Computed values

TlInCr$_2$O$_8$·2H$_2$O (space group C2/m)
functional: r2SCAN meta-GGA
field gradient Vzz (Tl): -11.3 ×10²¹ V/m²
field gradient's asymmetry (Tl): 0.06
field gradient Vzz (In): 4.35 ×10²¹ V/m²
field gradient's asymmetry (In): 0.73
quadrupole coupling size (In): 81.2 MHz
highest NQR line (In): 12.9 MHz

AsI$_6$KMg (space group P312)
functional: r2SCAN+rVV10
field gradient Vzz (I): 41.6 ×10²¹ V/m²
field gradient's asymmetry (I): 0.66
quadrupole coupling size (I): 693 MHz
highest NQR line (I): 194 MHz

CGaHfSc$_2$ (space group P4/mmm)
functional: r2SCAN meta-GGA
field gradient Vzz (C): -0.40 ×10²¹ V/m²
field gradient's asymmetry (C): 0.00

InNTi$_2$Zr (space group P4/mmm)
functional: r2SCAN meta-GGA
field gradient Vzz (Zr): -10.5 ×10²¹ V/m²
field gradient's asymmetry (Zr): 0.06
quadrupole coupling size (Zr): 44.7 MHz
highest NQR line (Zr): 13.4 MHz
field gradient Vzz (Ti): -7.81 ×10²¹ V/m²
field gradient's asymmetry (Ti): 0.47